Computed values

Calculations on CuNa2RbO2 (I4/mmm) with LC-ωPBE yield a theoretical lowest direct band-gap energy E_dir of 9.024 eV. With r2SCAN+rVV10, we obtain for the rhombohedral Bi4Te3(10-14)/rhombohedral Ca2AsI(0001) interface an ideal work of separation (W_sep) of 0.31 J/m², a shortest film–substrate distance of 3.17 angstrom and an interface dipole barrier of -0.37 eV. Calculations on Pd6B (P-3m1) (no spin) with r2SCAN yield a density of 10.87 g cm⁻³, a cohesive energy per atom of 4.52 eV atom⁻¹ and a DOS(E_F) of 0.601 per eV per atom. Calculations on InDy3S6 (Pnnm) with r2SCAN yield a bulk modulus of 88 GPa.